DFT results

Compound; Space group; Case; Functional; Remark; Result
ScTaO4; I-4m2; -; SCAN; -; hole effective mass m_h* harmonically averaged over directions 1.859 m0
Au1 Li2 S2 Se2 Ta1; Fmm2, No. 42; on the lattice of Li2AgTaSe2S2; r2SCAN+SOC; -; hole effective mass m_h* harmonically averaged over directions 1.010 m0
Na2 S2 Se2 Si1 Zn1; C2, No. 5; -; optPBE-vdW; doubtful; hole effective mass m_h* harmonically averaged over directions 0.640 m0
As4 B4 In1 P1; I-4, No. 82; -; r2SCAN; -; "hole effective mass m_h* harmonically averaged over directions 0.262 m0; highest Γ-point phonon frequency of the simulation cell 664.7 cm-1"
GeBi4Se7; P-3m1; -; r2SCAN+rVV10; -; hole effective mass m_h* harmonically averaged over directions 0.267 m0
Y3Sc2AlN6; C2/m; -; r2SCAN; -; hole effective mass m_h* harmonically averaged over directions 0.408 m0
C1 I1 N1; P4/nmm, No. 129; -; optB88-vdW; doubtful; hole effective mass m_h* harmonically averaged over directions 1.927 m0
C18H10Cl2; P-1; at 4 GPa; rVV10; doubtful: two programs disagree under rVV10; hole effective mass m_h* harmonically averaged over directions 1.932 m0
tungsten trisulphide; Pbcn, No. 60; at 1.5 GPa; TM; -; hole effective mass m_h* harmonically averaged over directions 1.126 m0
Ga2 H6 Sr1; R3m, No. 160; -; HSE06+D3(BJ); doubtful; hole effective mass m_h* harmonically averaged over directions 0.957 m0
Ge1 O4 Ti1; P2_1, No. 4; 2 + 2 superlattice; HSE06; doubtful; hole effective mass m_h* harmonically averaged over directions 2.278 m0
K3RbF4; Cmmm; -; PBEsol; doubtful; hole effective mass m_h* harmonically averaged over directions 3.210 m0